Computed values

Zn4BeS5 [I-4m2] was studied in DFT-PBEsol, where its birefringence (extraordinary less ordinary index) equals 0.012.
ZrGeO4 [I-4m2] was studied in DFT-PBEsol, where its birefringence (extraordinary less ordinary index) equals 0.020.
Ca4H5F3 [P-43m] was studied in DFT-PBEsol, where its birefringence (extraordinary less ordinary index) equals 0.000.